DFT results

According to r2SCAN+U, CaLaCuFeO6 in Pc has a ΔH_f of -2.27 eV atom⁻¹. According to r2SCAN, the Mössbauer hyperfine parameters of 119Sn in Cu5Sn4 in P21/c has an average isomer shift relative to CaSnO3 or SnO2 of 2.08 mm/s. According to HSE06, C6H10O6 in C2 has a theoretical band gap E_g of 6.07 eV. According to r2SCAN, Ba2Pt4AuGe3 in P-4m2 has a zz component of the Ba electric-field-gradient tensor in its principal axis system of -1.24 ×10²¹ V/m², an EFG asymmetry parameter η at the Ba site of 0.69, an abs(C_Q) for Ba of 7.10 MHz and a highest Ba NQR frequency of 3.82 MHz. At the r2SCAN+U level, TlNi2IrO6 in R3 shows a size of the spin moment per nickel atom with spin-orbit interaction included of 1.63 Bohr magnetons, a size of the spin moment per iridium atom with spin-orbit interaction included of 0.68 Bohr magnetons and a net spin magnetic moment including spin–orbit interaction of 2.18 μB per formula unit. At the r2SCAN+rVV10 level, Ca2Bi in P4/nmm shows a volume-normalized absorption cross section of a small nanosphere in water (400–700 nm) of 7.5 μm²/μm³ and a volume-normalized absorption cross section of a small nanosphere in water (700–1350 nm) of 3.2 μm²/μm³. According to r2SCAN+rVV10 shifted to the HSE06 gap, BH3Se in Pmc21 has a direct-transition absorption onset at α = 1 × 10⁴ cm⁻¹ of 5.83 eV, a theoretical absorption threshold measured from the band-gap energy of 0.37 eV, a direct-transition absorption onset at α = 10 × 10⁴ cm⁻¹ of 6.07 eV, an optical absorption coefficient for vertical transitions at a wavelength of 589 nm of 0.00 per μm and a limiting efficiency of a 0.5-micrometre-thick solar cell based on the direct absorption spectrum of 0.0 %. At the BEEF-vdW level, Al2TaC3 in P-3m1 (+2% biaxial strain in the (10-10) plane) shows a cell volume per atom of 10.6 Å³/atom. According to PBEsol, Ba2AuP in R3m has a lowest zone-center optical phonon frequency (negative if imaginary) of 53.67 cm^-1. According to r2SCAN+rVV10, Pd(111) deposited on Ga2O3(11−20) (corundum type) (remark: this method failed a lab check: a work of adhesion's change between two substrates) has a W_sep of 1.39 J/m², a work of adhesion (capped at twice the metal surface energy) of 1.39 J/m² and a wetting angle θ of 105 deg. At the PBEsol level, Ca3Ir2O6 in R-3c shows an electron effective mass of 1.32 m₀. According to r2SCAN, Y4In2O in I4/mmm has a −ε_1/ε_2 at 633 nm of 0.15, a solar-weighted absorptance of an optically thick sample of 48 %, a visible light transmission (VLT) through a 10 nm film of 39 %, a width of the hyperbolic frequency range of 0.00 eV and a ⟨ε_2^inter⟩ (800–2500 nm) of 31.